Computed values

ordered Cd0.5Zn0.5Se [No. 160] / r2SCAN and r2SCAN+rVV10 (remark: signs depend on the cell's orientation) / r33^el -3.87 pm/V / r22^el 1.84 pm/V / r51^el 1.10 pm/V / r13^el 1.12 pm/V
MoO3 [No. 173] / DFT-r2SCAN (remark: signs depend on the cell's orientation) / r33^el -5.54 pm/V / r51^el -3.27 pm/V / r13^el -2.99 pm/V / r41^el 0.00 pm/V
Mg2HgCdS4 [No. 121] / DFT-r2SCAN (remark: signs depend on the cell's orientation) / r41^el 1.90 pm/V / r63^el 1.85 pm/V
SiSe [No. 36] / r2SCAN and r2SCAN+rVV10 (remark: signs depend on the cell's orientation) / r33^el 70.6 pm/V / r23^el 1.23 pm/V / r51^el 2.30 pm/V / r13^el 2.42 pm/V / r42^el 0.83 pm/V
ScIn(AsO4)2 [No. 119] / DFT-r2SCAN (remark: signs depend on the cell's orientation) / r51^el -0.32 pm/V / r13^el -0.37 pm/V
HfSnO4 [No. 119] / DFT-r2SCAN (remark: signs depend on the cell's orientation) / r51^el 0.03 pm/V / r13^el 0.03 pm/V
MgGa2TiO6 [No. 146] / DFT-r2SCAN (remark: signs depend on the cell's orientation) / r33^el -0.34 pm/V / r11^el -1.22 pm/V / r13^el 0.05 pm/V / r22^el -0.14 pm/V / r51^el 0.05 pm/V / r41^el 0.00 pm/V
CdBeO2 [Pna21] / DFT-r2SCAN (remark: signs depend on the cell's orientation) / r33^el 1.11 pm/V / r13^el -1.21 pm/V / r51^el -1.14 pm/V / r23^el -0.03 pm/V / r42^el -0.03 pm/V
ordered Hf0.5Ti0.5S3 [No. 6] / r2SCAN and r2SCAN+rVV10 (remark: signs depend on the cell's orientation) / r33^el 3.76 pm/V / r42^el -1.64 pm/V / r51^el -1.09 pm/V / r13^el -0.75 pm/V / r23^el -0.95 pm/V / r62^el 0.04 pm/V
Ag2AlSbS4 [No. 1] / DFT-r2SCAN (remark: signs depend on the cell's orientation) / r52^el -2.26 pm/V / r63^el -2.40 pm/V / r11^el -2.65 pm/V / r62^el -1.01 pm/V / r53^el -0.19 pm/V / r23^el -0.72 pm/V
Na3Ca3InP4 [No. 186] / DFT-r2SCAN (remark: signs depend on the cell's orientation) / r13^el 1.57 pm/V / r51^el 1.42 pm/V / r33^el -0.64 pm/V
KLiBeF4 [No. 173] / DFT-r2SCAN (remark: signs depend on the cell's orientation) / r33^el -0.21 pm/V / r41^el 0.00 pm/V / r13^el 0.12 pm/V / r51^el 0.12 pm/V